Tl$_{3}$(BH$_{4}$)Cl$_{2}$ (space group Amm2, no. 38) by vdW-DF-cx -> volume of the unit cell (Z = 2) 384.2 Å³
scandium oxide (Sc$_{2}$O) (space group P-3m1, no. 164) by DFT-PBEsol -> volume of the unit cell 45.54 Å³, number of atoms in the cell 3
Ga$_{3}$B$_{3}$N$_{4}$P$_{2}$ (space group P3m1, no. 156) by rev-vdW-DF2 -> volume of the unit cell 144.0 Å³, number of atoms in the cell 12
barium lanthanum rhodium germanide (BaLaRh$_{2}$Ge$_{2}$) (space group P4mm, no. 99) by HSE12s (remark: doubtful: it relaxed to a cell whose proportions differ from the given one's by over 8%) -> volume of the unit cell (Z = 1) 154.4 Å³, volume per atom 25.73 Å³